| compound | symmetry | method | result |
|---|---|---|---|
| Ba2LuSbO6 | Fm-3m | r²SCANh | unit cell volume 581.6 Å³; number of atoms in the cell 40 |
| YCuPb5 | P4/mmm | r2SCAN | unit cell volume 192.2 Å³; number of atoms in the cell 7; volume per atom 27.46 Å³ |
| Mg₂IrAl₃ | #194 | MACE-MPA-0 (machine-learned potential) | cell volume (12 atoms) 201.5 Å³; volume per atom 16.79 Å³ |
| NdLuF₆ | #26 | r2SCAN | unit-cell volume 200.3 Å³; number of formula units Z 2 |
| Tm₃FeCo₂Si₆ | #71 | PBE | volume of the conventional unit cell (48 atoms) 737.8 Å³ |
| ordered Mg₀.₅Cd₀.₅C₆ | #191 | PBEsol | cell volume 167.3 Å³; number of atoms in the cell 14; volume per atom 11.95 Å³ |
| BaCa4Bi2O2 | Pmm2 | HSE06 | cell volume V 237.9 Å³; number of atoms in the cell 9 |
| HfTaW2Ge2 | P4mm | LDA | unit cell volume 97.87 Å³; number of formula units Z 1 |